FeAlSi in I4mm, tetragonal was studied in DFT (r2SCAN) (remark: the magnetic order is undecided), where its net magnetic moment equals 0.00 μB per formula unit.
Within DFT (r2SCAN), Li4NbV2Mo5N12 in P321, trigonal is found to have a magnetic moment of 1.15 μB/formula unit.
Within r²SCANh, Zn16Hf7OsO32 in C2/m, monoclinic (remark: the magnetic order is undecided) is found to have a total magnetic moment of 2.00 μB per formula unit.
Within r²SCAN+rVV10, Ba2SiTe2S2 in P2_1/m, monoclinic is found to have a net moment of 0.00 μB/formula unit.
Within DFT (r2SCAN), K8Os3Nb5O24 in I4/mmm, tetragonal is found to have a net magnetic moment of 2.60 μB per formula unit.
NaSiB6 in Cmce, orthorhombic was studied in r²SCAN+rVV10, where its total spin moment equals 0.00 μB per formula unit.
VCr2P in I-4, tetragonal was studied in DFT (PBE), where its total magnetic moment per formula unit equals 0.00 μB.
NaZnAs in Pnma, orthorhombic was studied in DFT (r2SCAN), where its total magnetic moment equals 0.00 μB per formula unit.
Within hybrid DFT (HSE06), HgS2 in Pa-3, cubic is found to have a magnetic moment per formula unit of 0.00 μB.
Within DFT (r2SCAN), MnFeCo6 in P4/mmm, tetragonal is found to have a total spin moment of 17.73 μB/formula unit.
Within DFT (PBE), half-Heusler TaFeSb in F-43m is found to have a magnetic moment of 0.00 μB per formula unit.
CrPd12 in Im-3, cubic was studied in DFT (r2SCAN) (remark: not the ground state), where its total spin moment per formula unit equals 0.50 μB.
Within DFT (r2SCAN), Co2Hf2NbN5 in P21/m is found to have a total spin moment of 0.00 μB/formula unit.
Within r²SCAN+rVV10, TaFe2As3 in P-6m2, hexagonal is found to have a total magnetic moment per formula unit of 0.00 μB.
Within DFT (r2SCAN), CaGe2O3 in Pnma is found to have a net magnetic moment of 0.00 μB/formula unit.
Within r²SCAN+rVV10, K3FeAs2 in Ibam, orthorhombic is found to have a total magnetic moment of 0.00 μB/formula unit.